Simulation summary

Q: What does r2SCAN give for Mg$_2$CuAuAs$_2$ (No. 6)?
A: The Cu–As nearest-neighbor distance is 2.50 Å, the Mg–Cu nearest-neighbor distance is 2.57 Å, the Au–As nearest-neighbor distance is 2.64 Å and the Mg–Au nearest-neighbor distance is 2.64 Å.